First-principles data

Ba2NiPPt6 (space group R-3m, No. 166) by r²SCAN -> average Bader volume of Ba 24.9 Å^3, average Bader volume of Ni 13.4 Å^3, average Bader volume of Pt 21.8 Å^3, average Bader volume of P 13.0 Å^3
Hf7TiO16 (space group P1) by r²SCAN -> average on-site IFC (Hf) 366 N/m, average on-site IFC (Ti) 293 N/m, average on-site IFC (O) 229 N/m
SrIn2S4 (space group Fddd), Sn on In's site, site 32h at 0.12 0.25 0.49 by r2SCAN+rVV10 with HSE06 band edges -> zero-phonon line energy E_ZPL for capture of a hole by the defect with charge 0 2.42 eV, relaxation energy for hole capture in charge state 0 0.81 eV, mean phonon energy ħω for hole capture at q = 0 29 meV, lower bound on the Huang–Rhys factor S for hole capture in charge state 0 28.2, classical activation barrier to radiationless hole capture at a centre of charge 0 0.80 eV, PL peak position for radiative hole capture by the 0 charge state 1.61 eV
AlMg4Pd (space group I422, No. 97) by EAM (force field) -> cell volume per atom 20.6 A^3/atom
Cl15CoHf6 (space group Im-3m, No. 229) by r2SCAN shifted to the HSE06 gap -> long-wavelength index of refraction 2.27, high-frequency dielectric constant 5.16, n at 589 nm 2.79, optical absorption edge at 1 μm⁻¹ (direct transitions only) 2.09 eV, theoretical offset of the absorption onset above the band gap 0.00 eV, optical absorption edge at 10 μm⁻¹ (direct transitions only) 2.33 eV
YMg2Al (space group F-43m) by r²SCAN -> plasma frequency ωp 3.43 eV, root-mean-square Fermi velocity 6.58 ×10⁵ m/s, interconnect figure of merit ρλ 28.1 ×10⁻¹⁶ Ω m²
CrRh4Pt4 (space group I4/mmm) by r²SCAN -> modulus of rigidity 127 GPa, elastic modulus 325 GPa, Poisson's coefficient ν 0.28, ρ 16 g/cm3, bulk modulus 250 GPa, universal anisotropy factor AU 0.27
Bi2CaTe4 (space group R-3m, No. 166), electron transport by r2SCAN + spin-orbit coupling (remark: The undoped crystal's own electrons and holes change the coefficient by 10 μV/K or more up to 10¹⁸ per cm³ at 300 K, up to 10¹⁹ at 600 K and up to 10¹⁹ at 900 K, and the second set's often at heavier doping and lower temperature too. Those values hang on the gap, and on giving electrons and holes the same relaxation time. r2SCAN usually makes a gap too narrow. HSE06 gives these bands a gap of 0.16 eV) -> maximum PF/τ at 300 K with a Seebeck coefficient of at least 100 μV/K in magnitude 1.5 ×10¹⁰ W/(m K² s), maximum PF/τ at 600 K with a Seebeck coefficient of at least 100 μV/K in magnitude 4.1 ×10¹⁰ W/(m K² s), maximum PF/τ at 900 K with a Seebeck coefficient of at least 100 μV/K in magnitude 15 ×10¹⁰ W/(m K² s)